First-principles data

formula, symmetry, theory, volume of the conventional unit cell (hexagonal axes) [Å³], number of formula units Z
Ge4Sb2S7, #166, r2SCAN+rVV10, 829.9, 3